Crystal & Symmetry & Case & Method & Share of polar phonons in the pure crystal's scattering of holes at 900 K [%] & Rate at which polar phonons scatter holes in the pure crystal at 900 K [per ps] & Conductivity with 10¹⁹ holes per cm³ at 900 K by AMSET [S/cm] & Seebeck coefficient with 10¹⁹ holes per cm³ at 900 K by AMSET [μV/K] \\
\hline
Ag2InGaTe3Se & P1 & temperature: 900, bands: hse06, carriers: holes, doping: 19 & AMSET without the carriers' screening of phonons (r2SCAN's bands fitted to HSE06's, with spin-orbit coupling) & 89 & 116.8 & 26 & 429 \\